Calculated properties

Within DFT (r2SCAN), Y3NiB7 (space group Cmcm) is found to have an E_hull of 95 meV per atom, a cohesion energy of 6.04 eV atom⁻¹, a density of states at the Fermi level of 0.34 per eV per atom, a band value of the electronic specific heat coefficient of 8.9 mJ/(mol K²) and a crystallographic density Dx of 5.27 g cm⁻³.
Within DFT (r2SCAN), TiNiH3 (space group Cmcm, #63) is found to have an E_hull of 0.0 meV per atom, a cohesion energy of 3.62 eV atom⁻¹, a density of states at the Fermi level of 0.32 per eV per atom, a band value of the electronic specific heat coefficient of 3.75 mJ/(mol K²) and a crystallographic density Dx of 5.35 g cm⁻³.
Within DFT (r2SCAN), Ti2Nb4C3P3 (space group C2/c, #15) is found to have an E_hull of 0.0 meV per atom, a cohesion energy of 6.69 eV atom⁻¹, a density of states at the Fermi level of 0.25 per eV per atom, a band value of the electronic specific heat coefficient of 7.0 mJ/(mol K²) and a crystallographic density Dx of 6.22 g cm⁻³.
Within DFT (r2SCAN), Zr6Fe16Si7 (space group I4/mmm, #139) is found to have an E_hull of 66 meV per atom, a cohesion energy of 5.29 eV atom⁻¹, a density of states at the Fermi level of 0.78 per eV per atom, a band value of the electronic specific heat coefficient of 53.7 mJ/(mol K²) and a crystallographic density Dx of 6.88 g cm⁻³.
Sr2CuZn2Sb3 (space group P63/mmc) was studied in r2SCAN+rVV10, where its E_hull equals 0.0 meV per atom, its cohesion energy equals 3.16 eV atom⁻¹, its density of states at the Fermi level equals 0.02 per eV per atom, its band value of the electronic specific heat coefficient equals 0.40 mJ/(mol K²), its crystallographic density Dx equals 5.79 g cm⁻³ and its formation energy per atom including spin-orbit coupling equals -0.684 eV atom⁻¹.
MnCoPt2 (space group P4/mmm, #123) was studied in DFT (r2SCAN), where its E_hull equals 36 meV per atom, its cohesion energy equals 5.26 eV atom⁻¹, its density of states at the Fermi level equals 0.38 per eV per atom, its band value of the electronic specific heat coefficient equals 3.56 mJ/(mol K²), its crystallographic density Dx equals 14.85 g cm⁻³ and its formation energy per atom including spin-orbit coupling equals -0.412 eV atom⁻¹.
La3Pd2Ge4 (space group C2/m, #12) was studied in DFT (r2SCAN), where its E_hull equals 1 meV per atom, its cohesion energy equals 4.94 eV atom⁻¹, its density of states at the Fermi level equals 0.50 per eV per atom, its band value of the electronic specific heat coefficient equals 10.53 mJ/(mol K²) and its crystallographic density Dx equals 7.28 g cm⁻³.
W2Rh (space group I4/mmm, #139) was studied in DFT (r2SCAN), where its E_hull equals 110 meV per atom, its cohesion energy equals 7.15 eV atom⁻¹, its density of states at the Fermi level equals 0.35 per eV per atom, its band value of the electronic specific heat coefficient equals 2.49 mJ/(mol K²), its crystallographic density Dx equals 17.23 g cm⁻³ and its formation energy per atom including spin-orbit coupling equals -0.015 eV atom⁻¹.